NiIr3O6 (space group P2/m) was studied in r2SCAN+U (remark: metallic, and in good metals electrons carry most of the heat), where its bulk-to-shear modulus ratio equals 2.68, its longitudinal elastic wave velocity (vl) equals 5.64 km/s, its transverse acoustic velocity equals 2.81 km/s, its average elastic wave velocity vm equals 3.16 km/s, its Debye temperature θD equals 423 K and its κL,min equals 1.3 W/m-K.